DFT results

α-rubidium azide [I4/mcm, No. 140] by r2SCAN+rVV10 (remark: with a line 96% as strong at 144 cm⁻¹) → wavenumber of the most intense Raman band in the 120–400 cm⁻¹ region 172 cm⁻¹
BaPo(BO3)2 [R-3, No. 148], window: 120 400 by PBEsol → wavenumber of the most intense Raman band in the 120–400 cm⁻¹ region 382 cm⁻¹, differential Raman cross-section per unit volume of the most intense peak between 120 and 400 cm⁻¹ 331.3 10⁻⁹ per cm and steradian, total Raman efficiency S_tot in the 120–400 cm⁻¹ window without LO lines 470.2 10⁻⁹ per cm and steradian, fraction of the full spectrum's integrated Raman intensity due to the strongest line from 120 to 400 cm⁻¹ 48 %, highest Γ-point phonon frequency without LO–TO splitting 1212 cm⁻¹
Hg4[B3O5(OH)]2·H2O [P1, No. 1], window: 120 400 by r2SCAN → wavenumber of the most intense Raman band in the 120–400 cm⁻¹ region 132 cm⁻¹, differential Raman cross-section per unit volume of the most intense peak between 120 and 400 cm⁻¹ 78.8 10⁻⁹ per cm and steradian, total Raman efficiency S_tot in the 120–400 cm⁻¹ window without LO lines 354.1 10⁻⁹ per cm and steradian, fraction of the full spectrum's integrated Raman intensity due to the strongest line from 120 to 400 cm⁻¹ 7 %, highest Γ-point phonon frequency without LO–TO splitting 3597 cm⁻¹
ordered Cs0.5Rb0.5C [Pnma, No. 62] by r2SCAN (remark: with a line 83% as strong at 163 cm⁻¹) → wavenumber of the most intense Raman band in the 120–400 cm⁻¹ region 154 cm⁻¹